Calculations on amorphous Si23As17Te60 with r2SCAN+rVV10 (remark: a learned potential made the glass; this method failed its lab check; its conductivities tend to be low) yield a thermal conductivity (Allen-Feldman, 300 K) of 0.117 W/mK and a thermal diffusivity D at T = 300 K of 0.103 mm²/s. Calculations on amorphous Sb32Ge25Ga13Se30 with r2SCAN+rVV10 (remark: a learned potential made the glass; this method failed its lab check; its conductivities tend to be low) yield a thermal conductivity (Allen-Feldman, 300 K) of 0.185 W/mK and a thermal diffusivity D at T = 300 K of 0.129 mm²/s.